orthorhombic V$_{3}$CrRh$_{20}$ (Fmm2) by r2SCAN => unit cell volume (Z = 4) 1295 Å³, volume per atom 13.49 Å³